Simulation summary

DFT-HSE06 gives ZnBeO2 (space group Pca2_1, No. 29) a volume of the unit cell (32 atoms) of 288.0 Å³. DFT-PBEsol predicts that PdAu (space group Pm-3m, No. 221) has a unit-cell volume of 31.57 Å³, a number of atoms in the cell of 2 and a volume per atom of 15.78 Å³. PET-OMAD-S (machine-learned potential) predicts that wurtzite BAs has a cell volume V (Z = 2) of 54.61 Å³. PET-OMat-S (machine-learned potential) predicts that Ta3Ni2 (space group I4/mmm, No. 139) has a volume of the unit cell of 152.9 Å³ and a number of formula units Z of 2.